Simulation summary

ScCuGe (P-62m, No. 189) by r²SCAN -> intraband plasma frequency 1.84 eV, √⟨v_F²⟩ 3.75 ×10⁵ m/s, ρλ 56.0 ×10⁻¹⁶ Ω m², min. plasma freq. 1.47 eV, ħω_p (max) 2.42 eV, ρ0λ along the best axis 34.5 ×10⁻¹⁶ Ω m²
Ca₃Au₄In₂Ga₂ (P-3m1, No. 164) by r²SCAN -> intraband plasma frequency 4.75 eV, √⟨v_F²⟩ 6.71 ×10⁵ m/s, ρλ 15.9 ×10⁻¹⁶ Ω m², min. plasma freq. 4.37 eV, ħω_p (max) 4.94 eV, ρ0λ along the best axis 14.9 ×10⁻¹⁶ Ω m²